FrIn(SeO4)2 (P-3, trigonal); DFT-r2SCAN; electron band mass: 0.59 m_0
C10H4F2O2S (Pnma, orthorhombic); TASK (remark: doubtful: the result may have an error that comes from the set-up or the analysis); electron band mass: 5.49 m_0
CdSn2O2Cl2 (C2/m, monoclinic); rev-vdW-DF2; electron band mass: 0.49 m_0
SrCuN (P42/mmc); HLE17; electron band mass: 0.33 m_0
K2MnCl4Br2 (I4/mmm), -1.2% uniaxial strain along [001]; DFT-PBEsol; electron band mass: 0.64 m_0
YTaN2O (Pmc21), at 20 GPa; DFT-r2SCAN; electron band mass: 0.38 m_0
MgMn5Cr(PO4)6 (P1, triclinic); r²SCAN+U; electron band mass: 16.00 m_0
RbAgBiF5 (C2/c, monoclinic); DFT-r2SCAN; electron band mass: 0.99 m_0